Calculated properties

DFT (LDA) gives orthorhombic CaCl2 (space group Pnnm) a unit cell volume of 153.8 Å³ and a number of formula units Z of 2.
PET-OMat-S (machine-learned potential) gives Zr4PtGa (space group No. 124) a volume of the unit cell of 245.8 Å³ and a number of atoms in the cell of 12.
revTPSS gives SiGe (space group No. 166) a conventional cell volume (hexagonal axes, 12 atoms) of 258.4 Å³.
PET-MAD-S 1.6 (machine-learned potential) gives YAlSi (space group No. 189) a unit-cell volume of 177.0 Å³ and a number of atoms in the cell of 9.